Simulation summary

When AuSc4AsTe2 [P2/m] is calculated with r2SCAN, the ωp is 2.63 eV, the root mean square (RMS) electron velocity on the Fermi surface is 3.07 ×10⁵ m/s, the interconnect figure of merit ρλ is 23.5 ×10⁻¹⁶ Ω m², the lowest free-carrier plasma energy is 2.36 eV, the highest plasma frequency ωp in any direction is 2.83 eV and the ρ0λ along the best axis is 20.5 ×10⁻¹⁶ Ω m².

When Gd2C3N6 [R-3c] is calculated with r2SCAN, the electric field gradient Vzz at Gd is -0.69 ×10²¹ V/m², the asymmetry parameter of the electric field gradient at Gd is 0.00, the Gd quadrupolar coupling magnitude is 21.1 MHz, the highest Gd NQR frequency is 10.5 MHz, the electric field gradient Vzz at C is -4.15 ×10²¹ V/m² and the asymmetry parameter of the electric field gradient at C is 0.11.

When Al4Ga3PdSr2 [P-4m2] is calculated with r2SCAN, the ωp is 4.47 eV, the root mean square (RMS) electron velocity on the Fermi surface is 7.16 ×10⁵ m/s, the interconnect figure of merit ρλ is 18.8 ×10⁻¹⁶ Ω m², the lowest free-carrier plasma energy is 2.72 eV, the highest plasma frequency ωp in any direction is 5.13 eV and the ρ0λ along the best axis is 14.5 ×10⁻¹⁶ Ω m².

When ZnFeSb [P4/nmm] (on the lattice of CuFeSb) is calculated with PBEsol, the electronic DOS in a window of about ±0.2 eV centered on the Fermi energy is 0.925 states/eV per atom, the spin polarisation in the vicinity of the Fermi level is -58.17 % and the largest local magnetic moment (spin contribution) is 0.478 μ_B.

When AlAu5Pd6 [Immm] is calculated with r2SCAN, the occupation n_4d per Pd atom is 9.4, the centroid of the occupied Pd 4d PDOS (EF = 0) is -2.41 eV, the occupation n_5d per Au atom is 9.7, the centroid of the occupied Au 5d PDOS (EF = 0) is -3.93 eV, the occupation n_3p per Al atom is 2.0 and the centroid of the occupied Al 3p PDOS (EF = 0) is -4.02 eV.

We ran r2SCAN+rVV10 on TcCsP [P4/nmm] and found that its formation enthalpy is -0.5 eV/atom.

When Sc on Hf's site in HfI4 [C2/c] is calculated with r2SCAN+rVV10 with HSE06 band edges (remark: further charges may be stable), the emission bandwidth at 300 K for electron capture by a center of charge 0 is 0.47 eV.

We ran PBEsol on a (101) slab of Ga2Co4Mn2C [I4/mmm] (4.2 Å thick film) and found that its magnetic moment is 1.1 μB per atom.